Computed values

## SnMg₇S₆Se₂ (P3m1)
HSE06 hybrid DFT results
volume of the unit cell: 394.9 Å³
number of atoms in the cell: 16